Simulation summary

Rb2AgFeCl6 (#139); r2SCAN+U+rVV10; unit cell volume: 510.8 Å³; number of atoms in the cell: 20
CaYCu2Ga4 (#38); PBEsol; unit cell volume (Z = 2): 276.9 Å³